Computed values

Calculations on orthorhombic PbSi2Ge3 [C2221, #20] with r2SCAN meta-GGA yield a volume of the unit cell (24 atoms) of 579.3 Å³ and a volume per atom of 24.14 Å³.

Calculations on Zn3In2O6 [R3m] with PET-OMAD-S (machine-learned potential) yield a volume of the unit cell (hexagonal axes, Z = 3) of 420.3 Å³ and a volume per atom of 12.74 Å³.

With PET-MAD-S 1.6 (machine-learned potential), we obtain for Zn6InBi [R-3m] a cell volume V (hexagonal axes, Z = 3) of 461.3 Å³.

Calculations on Ga2Al3As5 [Imm2] with DFT (PBE) yield a volume of the unit cell (20 atoms) of 472.6 Å³ and a volume per atom of 23.63 Å³.

Calculations on Tl2ClI [Amm2] with MACE-MPA-0 (machine-learned potential) yield a volume of the conventional unit cell of 312.7 Å³, a number of formula units Z of 2 and a volume per atom of 39.08 Å³.

With PET-OMat-S (machine-learned potential), we obtain for Cu3Au-type Ni3Mn a cell volume (4 atoms) of 44.99 Å³.

Calculations on monoclinic CaBiO2Cl [P21/m, #11] with SevenNet-0 (machine-learned potential) yield a unit-cell volume (10 atoms) of 204.6 Å³ and a volume per atom of 20.46 Å³.

With DFT (PBEsol), we obtain for TaZrSi2 [R-3m] a unit-cell volume (hexagonal axes, Z = 3) of 212.8 Å³.

With r2SCAN meta-GGA, we obtain for hexagonal Ca2Pt9B6 [P6/mmm, #191] a volume of the conventional unit cell (Z = 1) of 255.0 Å³.

Calculations on monoclinic ZnCdHg4Se2Te4 [C2, #5] with r2SCAN meta-GGA yield a volume of the unit cell (24 atoms) of 732.0 Å³.

Calculations on trigonal CoAs2O6 [P-31m, #162] with r2SCAN meta-GGA (remark: not the ground state) yield a unit-cell volume (Z = 1) of 88.84 Å³.

With DFT (PBEsol), we obtain for cubic Cr2MoCo [Fm-3m, #225] (remark: doubtful) a unit-cell volume of 194.4 Å³ and a number of formula units Z of 4.

Calculations on PtCu2Al4 [Cmmm] with OFR2 yield a cell volume (Z = 2) of 202.0 Å³.

With PET-OMAD-S (machine-learned potential), we obtain for hexagonal Sn [P63/mmc, #194] a unit cell volume (8 atoms) of 278.3 Å³.

With r2SCAN meta-GGA, we obtain for Ag8Al6RhHfF32 [P-1] a cell volume V of 605.8 Å³ and a number of formula units Z of 1.

Calculations on rhombohedral ScSbCr2O6 [R3, #146] with DFT (PBEsol) (remark: not the ground state) yield a unit-cell volume (hexagonal axes, 30 atoms) of 326.7 Å³.

With vdW-DF2, we obtain for rock-salt VO [Fm-3m] a volume of the conventional unit cell of 82.80 Å³, a number of atoms in the cell of 8 and a volume per atom of 10.35 Å³.

With r²SCAN+rVV10, we obtain for orthorhombic CsNO3 [Pmmn, #59] a volume of the unit cell (10 atoms) of 167.4 Å³ and a volume per atom of 16.74 Å³.

With r²SCAN+rVV10, we obtain for tetragonal Y2Ni3TlGe4 [P-4m2, #115] a volume of the unit cell (Z = 1) of 171.9 Å³.

With DFT (PBEsol), we obtain for tetragonal LaGa2Sb [P4/mmm, #123] a unit cell volume (Z = 1) of 92.56 Å³.

With r²SCAN+rVV10, we obtain for tetragonal Hf4PdAl [I422, #97] a conventional cell volume (Z = 2) of 235.1 Å³.

Calculations on HfNb3CN3 [P3m1] with r²SCAN+SOC yield a volume of the unit cell of 88.09 Å³ and a number of atoms in the cell of 8.

With SevenNet-l3i5 (machine-learned potential), we obtain for tetragonal AlNO4 [I-4, #82] a volume of the conventional unit cell of 137.8 Å³, a number of atoms in the cell of 12 and a volume per atom of 11.48 Å³.

With r²SCAN+U, we obtain for rhombohedral Cu2FeSc3O7 [R3m, #160] a unit cell volume (hexagonal axes, Z = 3) of 477.8 Å³.

With r²SCAN+U, we obtain for triclinic Rb2Pu3AsO12 [P-1, #2] a cell volume V (18 atoms) of 311.9 Å³ and a volume per atom of 17.33 Å³.

With r2SCAN meta-GGA, we obtain for tetragonal K3NiH5 [P4/mbm, #127] a conventional cell volume (Z = 2) of 295.0 Å³.

With r²SCAN+rVV10, we obtain for triclinic C8H12F6N4O6S2Zn [P-1, #2] a volume of the conventional unit cell (Z = 2) of 833.0 Å³.

Calculations on monoclinic RuSiON5H12F7 [Pc, #7] with r²SCAN+rVV10 yield a volume of the unit cell of 470.9 Å³ and a number of atoms in the cell of 54.

Calculations on Sn7C [Amm2] with DFT (PBEsol) yield a volume of the unit cell of 466.9 Å³ and a number of formula units Z of 2.

With r2SCAN meta-GGA, we obtain for orthorhombic YFeAl [Imma, #74] a unit cell volume (Z = 4) of 224.0 Å³ and a volume per atom of 18.67 Å³.

Calculations on Zn4HgO5 [I4/m] with DFT-LDA yield a volume of the unit cell of 203.7 Å³ and a number of atoms in the cell of 20.

With r²SCANh, we obtain for IrTa7Nb7ReO40 [Cm] a unit cell volume (112 atoms) of 1985 Å³.